| crystal | symmetry | theory | result |
|---|---|---|---|
| BaPt | Pnma | DFT (r2SCAN) | cell volume V 236.2 Å³; number of formula units Z 4 |
| monoclinic La2Al2Se3S | Pm, monoclinic | DFT (r2SCAN) | cell volume V (8 atoms) 190.2 Å³ |
| orthorhombic Mn4GaZn | Cmmm, orthorhombic | SevenNet-l3i5 (machine-learned potential) | cell volume V 144.8 Å³; number of atoms in the cell 12; volume per atom 12.07 Å³ |
| tetragonal Rb3NiO2 | P4_2/mnm, tetragonal | DFT (r2SCAN) | cell volume V (Z = 2) 287.9 Å³ |
| NbPt8Al2 | C2/m | DFT (r2SCAN) | cell volume V 333.3 Å³; number of formula units Z 2 |
| trigonal Ti12Al2SnPb | P3m1, trigonal | DFT (r2SCAN) | cell volume V 278.0 Å³; number of atoms in the cell 16 |
| cubic CaAuPb | F-43m, cubic | DFT (r2SCAN) | cell volume V 330.0 Å³; number of atoms in the cell 12 |
| BaB2S4 | P4/nbm | DFT (r2SCAN) | cell volume V 301.6 Å³; number of atoms in the cell 14 |
| Ni2Co3Al3 | P4mm | DFT-PBEsol | cell volume V 92.59 Å³; number of atoms in the cell 8 |
| orthorhombic Li5SbSe4 | Immm, orthorhombic | r²SCANh | cell volume V 423.8 Å³; number of formula units Z 2; volume per atom 21.19 Å³ |
| orthorhombic CaCrO3 | Pnma, orthorhombic | r²SCAN+U+rVV10 | cell volume V (Z = 4) 208.0 Å³; volume per atom 10.40 Å³ |
| B15AsSe16 | Cm | r²SCAN+D4 | cell volume V (Z = 2) 1084 Å³ |
| tetragonal Ba2InVO6 | P4/mmm, tetragonal | DFT (r2SCAN) | cell volume V (10 atoms) 136.7 Å³ |
| monoclinic PuTiF7 | P2_1, monoclinic | DFT (r2SCAN) | cell volume V (18 atoms) 272.9 Å³; volume per atom 15.16 Å³ |
| cubic NiAu7 | Fm-3m, cubic | DFT (LDA) | cell volume V 509.0 Å³; number of atoms in the cell 32; volume per atom 15.91 Å³ |
| zinc blende ZnS | - | AM05 | cell volume V 157.9 Å³; number of atoms in the cell 8 |
| tetragonal MgNi12Al3 | P4/mmm, tetragonal | DFT (r2SCAN) | cell volume V 178.4 Å³; number of atoms in the cell 16 |
| monoclinic Mo4S3Se4Te | Cm, monoclinic | PET-MAD-S 1.6+D3(BJ) (machine-learned potential) | cell volume V (24 atoms) 484.6 Å³ |
| tetragonal Ba2Y2Sn2O | I4/mmm, tetragonal | DFT (LDA) | cell volume V 397.3 Å³; number of atoms in the cell 14; volume per atom 28.38 Å³ |
| rhombohedral thallium(III) selenide (Tl2Se3) | R-3m, rhombohedral | r²SCAN+rVV10 | cell volume V (hexagonal axes, Z = 3) 387.3 Å³ |
| monoclinic YSb24As7S48 | Cm, monoclinic | r²SCAN+D4 | cell volume V (160 atoms) 3872 Å³; volume per atom 24.20 Å³ |
| hexagonal ZnPb | P-6m2, hexagonal | revTPSS | cell volume V (Z = 1) 45.56 Å³ |
| ScHfSb | I4/mmm | DFT (r2SCAN) | cell volume V 272.3 Å³; number of atoms in the cell 12 |
| Ti2TaCrC2 | P63/mmc | PET-OMat-S (machine-learned potential) | cell volume V (12 atoms) 149.4 Å³ |